Computed values

crystal & functional & lattice thermal conductivity in its best direction at 300 K by the Boltzmann equation in HSE06 [W/(m K)] \\
\hline
CuPt-ordered Ga$_{0.5}$Al$_{0.5}$As & hybrid DFT (HSE06) & 46.44 \\